Within rVV10, Al₃B₅N₆P₂ [P3m1] is found to have a unit cell volume (Z = 1) of 216.2 Å³ and a volume per atom of 13.51 Å³.
Within DFT-PBE, Nb [Im-3m] is found to have a cell volume of 36.24 Å³ and a number of atoms in the cell of 2.
Within r²SCAN+rVV10, Ag₂HgSnTe₄ [I4̄] is found to have a cell volume of 533.6 Å³ and a number of formula units Z of 2.
AcAg₂BSe₃S [P1] was studied in DFT-PBEsol, where its volume of the conventional unit cell equals 171.0 Å³ and its number of atoms in the cell equals 8.
Within r²SCAN+D4, YAlC [Cmcm] is found to have a unit-cell volume of 194.9 Å³, a number of atoms in the cell of 12 and a volume per atom of 16.24 Å³.
Within DFT-PBEsol, MgCdSSe [P3m1] is found to have a volume of the conventional unit cell of 101.4 Å³ and a number of atoms in the cell of 4.
Within PET-OMAD-S (machine-learned potential), InGa2AlAs2N2 [Cm] is found to have a cell volume V of 278.8 Å³, a number of formula units Z of 2 and a volume per atom of 17.43 Å³.
Within BEEF-vdW, Sr₂Ni₂Si₅Ge [Amm2] is found to have a volume of the unit cell of 354.2 Å³ and a number of formula units Z of 2.
RbAuS [P2₁/m] was studied in r²SCAN+rVV10, where its cell volume (18 atoms) equals 558.2 Å³.
Within DFT-HSE06, Sr2La2Mg2TaSbO12 [R3] is found to have a unit cell volume (hexagonal axes, Z = 3) of 756.6 Å³.
Ti3ZrO [Pm-3m] was studied in DFT-r2SCAN, where its volume of the conventional unit cell equals 76.46 Å³ and its number of atoms in the cell equals 5.
ordered In₀.₅Ga₀.₅P₀.₇₅As₀.₂₅ [Pmm2] was studied in PET-MAD-S 1.6 (machine-learned potential), where its cell volume equals 188.1 Å³ and its number of atoms in the cell equals 8.
LiInGe2 [P63/mmc] was studied in DFT-r2SCAN, where its unit cell volume (Z = 4) equals 347.7 Å³.
Sc₃AlO₆ [R3] was studied in DFT-r2SCAN, where its unit-cell volume (hexagonal axes) equals 323.7 Å³ and its number of atoms in the cell equals 30.
ordered Ta₀.₅Nb₀.₅P [Pc] was studied in PET-MAD-S 1.6+D3(BJ) (machine-learned potential), where its conventional cell volume equals 124.6 Å³, its number of atoms in the cell equals 8 and its volume per atom equals 15.58 Å³.
Sc₂SnSb [Cmcm] was studied in DFT-r2SCAN, where its unit cell volume equals 394.7 Å³ and its number of formula units Z equals 4.
ordered AlIn₀.₅Ga₀.₅O₃ [P6̄m2] was studied in SevenNet-0 (machine-learned potential), where its unit cell volume (10 atoms) equals 111.8 Å³.
Within DFT-PBEsol, TiMnCrO₆ [P312] (remark: not the ground state) is found to have a conventional cell volume of 85.12 Å³ and a number of atoms in the cell of 9.
Within DFT-PBEsol, IrAl₃ [Cmcm] is found to have a unit cell volume of 239.3 Å³ and a number of formula units Z of 4.
Within MACE-MPA-0 (machine-learned potential), Ge₃SnS₂Se₂ [Pmm2] is found to have a unit-cell volume of 186.5 Å³, a number of formula units Z of 1 and a volume per atom of 23.31 Å³.
Within DFT (LDA), Sc₂AlN₃ [P3̄m1] is found to have a unit cell volume (Z = 1) of 60.04 Å³.
Within PET-OMat-S (machine-learned potential), NbPdCu₄ [F4̄3m] is found to have a unit cell volume (24 atoms) of 316.6 Å³.
Within r²SCAN+rVV10, Ta₄VTi₅ [P4/mmm] is found to have a cell volume V (10 atoms) of 167.8 Å³.
ordered Sn₀.₅Ge₀.₅S₀.₂₅Te₀.₅Se₀.₂₅ [Pm] was studied in vdW-DF2, where its unit-cell volume equals 269.5 Å³ and its number of atoms in the cell equals 8.